Ni2In3 with Pd on 4 of 8 Ni sites; r2SCAN meta-GGA; (V_compound − V_elements)/V_elements: -9.87 %; formation enthalpy: -0.386 eV/atom; energy above competing phases: 0.0065 eV/atom
MgSc₃Ni₂ (P4/mmm, No. 123); PBEsol+DMFT; γel: 11.952 mJ/(mol K²)
W₂Mo (Cmcm, No. 63); PBEsol+DMFT; γel: 3.636 mJ/(mol K²)
Na₃Ca₃InP₄ (P6₃mc, No. 186); r2SCAN meta-GGA; isochoric heat capacity CV at T = 50 K: 77 J/(mol K); isochoric heat capacity CV at T = 100 K: 168 J/(mol K); isochoric heat capacity CV at T = 200 K: 236 J/(mol K); isochoric heat capacity CV at T = 298 K: 256 J/(mol K); isochoric heat capacity CV at T = 600 K: 270 J/(mol K); isochoric heat capacity CV at T = 1000 K: 273 J/(mol K)
RuCu₄ (R3̄m, No. 166); PBEsol+DMFT; γel: 10.390 mJ/(mol K²)
CrFeAl₂ (Fm3̄m, No. 225); r2SCAN meta-GGA; energy above hull (E_hull): 52 meV/atom; cohesion energy: 4.02 eV per atom; N(EF): 0.44 per eV per atom; γ_band: 4.12 mJ/(mol K²); density: 5.23 g/cm3
BaSr3Ni2Bi2O12 (P-4m2); PBEsol+DMFT; γel: 7.16 mJ/(mol K²)
Cu₃Mn₄O₁₂ (Immm, No. 71); r²SCAN+U; energy above hull (E_hull): 78 meV/atom; N(EF): 0.09 per eV per atom; γ_band: 4.0 mJ/(mol K²); density: 5.55 g/cm3
HfRhPdGa (I-4m2); r2SCAN meta-GGA; energy above hull (E_hull): 38 meV/atom; cohesion energy: 5.53 eV per atom; N(EF): 0.13 per eV per atom; γ_band: 1.28 mJ/(mol K²); density: 12.16 g/cm3; spin-orbit-corrected formation energy per atom: -0.848 eV per atom
TaS₄ (C2/c, No. 15); r²SCAN+rVV10; isochoric heat capacity CV at T = 50 K: 24.0 J/(mol K); isochoric heat capacity CV at T = 100 K: 55.0 J/(mol K); isochoric heat capacity CV at T = 200 K: 93.0 J/(mol K); isochoric heat capacity CV at T = 298 K: 108.0 J/(mol K); isochoric heat capacity CV at T = 600 K: 120.0 J/(mol K); isochoric heat capacity CV at T = 1000 K: 123.0 J/(mol K)
MgPd₃Au₂ (Cmmm, No. 65); r2SCAN meta-GGA; energy above hull (E_hull): 0.0 meV/atom; cohesion energy: 3.89 eV per atom; N(EF): 0.32 per eV per atom; γ_band: 4.56 mJ/(mol K²); density: 12.82 g/cm3; spin-orbit-corrected formation energy per atom: -0.419 eV per atom
CoPt₄Ni₃ (I4/mmm, No. 139), at 1.5 GPa; PBEsol+DMFT; γel: 70.912 mJ/(mol K²)
PdAg₇ (Fm3̄m, No. 225); PBEsol+DMFT; γel: 4.224 mJ/(mol K²)
FeSi-type RuSi; r²SCAN, harmonic, at constant volume; r²SCAN-calculated harmonic lattice heat capacity Cv at 298 K: 42.8 J/(mol K)
ScHfFe₂ (P4/mmm, No. 123); r2SCAN meta-GGA; energy above hull (E_hull): 197 meV/atom; cohesion energy: 4.92 eV per atom; N(EF): 0.76 per eV per atom; γ_band: 7.20 mJ/(mol K²); density: 8.52 g/cm3; spin-orbit-corrected formation energy per atom: -0.001 eV per atom
GdMgCu (P6̄2m, No. 189); r2SCAN meta-GGA; energy above hull (E_hull): 4 meV/atom; cohesion energy: 3.38 eV per atom; N(EF): 0.75 per eV per atom; γ_band: 5.31 mJ/(mol K²); density: 6.25 g/cm3
W₂Co₈NiGa (P3m1, No. 156); PBEsol+DMFT; γel: 77.30 mJ/(mol K²)
Ca₂RhPt₃Al₄ (P4̄m2, No. 115); r2SCAN meta-GGA; energy above hull (E_hull): 20 meV/atom; cohesion energy: 5.18 eV per atom; N(EF): 0.36 per eV per atom; γ_band: 8.5 mJ/(mol K²); density: 7.90 g/cm3; spin-orbit-corrected formation energy per atom: -1.063 eV per atom
Na₂FeIrO₆ (Cm, No. 8); r²SCAN+U; energy above hull (E_hull): 43 meV/atom; N(EF): 0.39 per eV per atom; γ_band: 9.2 mJ/(mol K²); density: 5.92 g/cm3; spin-orbit-corrected formation energy per atom: -1.346 eV per atom
TaWCo₆ (Pmm2, No. 25); PBEsol+DMFT; γel: 46.440 mJ/(mol K²)
BaSnAsO (P6₃mc, No. 186); r²SCAN+rVV10; energy above hull (E_hull): 104 meV/atom; cohesion energy: 4.38 eV per atom; N(EF): 0.30 per eV per atom; γ_band: 2.80 mJ/(mol K²); density: 5.51 g/cm3; spin-orbit-corrected formation energy per atom: -1.481 eV per atom
Zr₅Ir₃ (P6₃/mcm, No. 193); r2SCAN meta-GGA; isochoric heat capacity CV at T = 50 K: 79.2 J/(mol K); isochoric heat capacity CV at T = 100 K: 148.0 J/(mol K); isochoric heat capacity CV at T = 200 K: 184.0 J/(mol K); isochoric heat capacity CV at T = 298 K: 192.0 J/(mol K); isochoric heat capacity CV at T = 600 K: 197.6 J/(mol K); isochoric heat capacity CV at T = 1000 K: 199.2 J/(mol K)
Ca₂Pd₁₂As₇ (P3̄, No. 147); r2SCAN meta-GGA; energy above hull (E_hull): 0.0 meV/atom; cohesion energy: 4.10 eV per atom; N(EF): 0.55 per eV per atom; γ_band: 27.3 mJ/(mol K²); density: 8.75 g/cm3
Ca₂MgAg₃Zn₄ (P4̄m2, No. 115); r2SCAN meta-GGA; energy above hull (E_hull): 70 meV/atom; cohesion energy: 2.23 eV per atom; N(EF): 0.50 per eV per atom; γ_band: 11.7 mJ/(mol K²); density: 5.60 g/cm3
Ti₃PtN (Pm3̄m, No. 221); r2SCAN meta-GGA; energy above hull (E_hull): 18 meV/atom; cohesion energy: 6.24 eV per atom; N(EF): 0.45 per eV per atom; γ_band: 5.35 mJ/(mol K²); density: 8.62 g/cm3; spin-orbit-corrected formation energy per atom: -1.340 eV per atom
ordered chalcopyrite ZnSnP₂; r2SCAN meta-GGA; 300 K volume: 22.77 Å³ per atom; density at room temperature: 4.49 g/cm3; static bulk modulus: 74 GPa; volumetric elastic modulus at 0 K: 72 GPa; volumetric elastic modulus at room temperature: 71 GPa; constant-pressure heat capacity at room temperature: 90.0 J/(mol K) [measured: density = 4.52 g/cm³ (chalcopyrite, 298 K, X-ray), bulk modulus = 69.4 GPa (chalcopyrite, 298 K)]
CoRhIr (P3m1, No. 156); r2SCAN meta-GGA; energy above hull (E_hull): 58 meV/atom; cohesion energy: 5.73 eV per atom; N(EF): 1.19 per eV per atom; γ_band: 8.43 mJ/(mol K²); density: 14.92 g/cm3; spin-orbit-corrected formation energy per atom: 0.024 eV per atom
CoPd₃ (P4/nmm, No. 129); PBEsol+DMFT; γel: 71.48 mJ/(mol K²)
TiSn₃S₄Te₄ (C2, No. 5); PBEsol+DMFT; γel: 9.28 mJ/(mol K²)
CaLaPb6 (Fm-3m); PET-OMAD-S (machine-learned potential); average linear CTE at room temperature: 24.54 ppm/°C; macroscopic Grüneisen parameter at room temperature: 2.149; constant-pressure heat capacity at room temperature: 206.88 J/(mol K); entropy at 298.15 K: 442.64 J/(mol K)
W₂MoO₆ (P3̄1m, No. 162); PBEsol+DMFT; γel: 15.912 mJ/(mol K²)
WMoIrAl (F-43m); PBEsol+DMFT; γel: 2.492 mJ/(mol K²)